Simulation summary

crystal & symmetry & method & result \\
\hline
Cu13CrGe3S16 & P-43n & r²SCAN & mean Bader charge (Cu) 0.58 e; mean Bader charge (Cr) 1.20 e; mean Bader charge (Ge) 1.35 e; mean Bader charge (S) -0.80 e \\
tetragonal ordered Hf$_{0.5}$Zr$_{1.5}$Cu & P4/mmm, no. 123 & r²SCAN & mean Bader charge (Hf) -0.03 e; mean Bader charge (Zr) 0.89 e; mean Bader charge (Cu) -1.24 e \\
ZrRhIrGa & I-4m2 & r²SCAN & mean Bader charge (Zr) 1.75 e; mean Bader charge (Rh) -0.79 e; mean Bader charge (Ir) -1.35 e; mean Bader charge (Ga) 0.39 e \\
monoclinic O$_{12}$P$_4$W & C2/m, no. 12 & r2SCAN+U & mean Bader charge (W) 2.66 e; mean Bader charge (P) 3.87 e; mean Bader charge (O) -1.51 e \\
tetragonal HfPd$_9$V$_2$ & P4/mmm, no. 123 & r²SCAN & mean Bader charge (Hf) 1.85 e; mean Bader charge (V) 1.26 e; mean Bader charge (Pd) -0.49 e \\
monoclinic Cl$_{12}$Hg$_2$KNp$_3$ & C2/m, no. 12 & r2SCAN+U & mean Bader charge (K) 0.89 e; mean Bader charge (Hg) 0.02 e; mean Bader charge (Np) 2.29 e; mean Bader charge (Cl) -0.65 e \\
monoclinic Ni$_5$Sn$_3$ & C2/c, no. 15 & r²SCAN & mean Bader charge (Ni) -0.26 e; mean Bader charge (Sn) 0.44 e \\
hexagonal LaNiPd & P$\bar{6}$m2, no. 187 & r²SCAN & mean Bader charge (La) 1.55 e; mean Bader charge (Ni) -0.52 e; mean Bader charge (Pd) -1.03 e \\
Mg2Ag6In & P42/mnm & r²SCAN & mean Bader charge (Mg) 1.57 e; mean Bader charge (Ag) -0.52 e; mean Bader charge (In) -0.04 e \\
orthorhombic BiCs$_5$F$_2$O$_4$ & Amm2, no. 38 & r2SCAN+rVV10 & mean Bader charge (Cs) 0.86 e; mean Bader charge (Bi) 2.28 e; mean Bader charge (O) -1.20 e; mean Bader charge (F) -0.88 e \\
monoclinic Mg$_7$Pt$_4$Sr$_3$ & C2/m, no. 12 & r²SCAN & mean Bader charge (Sr) 1.31 e; mean Bader charge (Mg) 1.28 e; mean Bader charge (Pt) -3.23 e \\
orthorhombic AgF$_4$Fe & Cmcm, no. 63 & r2SCAN+U & mean Bader charge (Ag) 0.83 e; mean Bader charge (Fe) 2.15 e; mean Bader charge (F) -0.74 e \\